1. cubic perovskite KMnF3: r2SCAN+U distance to the next valence band of its spin 0.00 eV
2. CuTeF6 (#2): r²SCAN distance to the next valence band of its spin 0.45 eV
3. InSnVBr6 (indium tin vanadium bromide) (#149): r2SCAN+U+rVV10 distance to the next valence band of its spin 0.46 eV
4. BaTi3(BO3)4 (#5): r2SCAN+U distance to the next valence band of its spin 0.00 eV
5. NiSbBO5 (#15): r2SCAN+U distance to the next valence band of its spin 0.27 eV
6. K4CaMn3F12 (potassium calcium manganese fluoride) (#229): r2SCAN+U distance to the next valence band of its spin 0.00 eV
7. GdPuBr6 (gadolinium plutonium bromide) (#5): r2SCAN+rVV10 distance to the next valence band of its spin 0.15 eV, distance to the valence top of the other spin 1.58 eV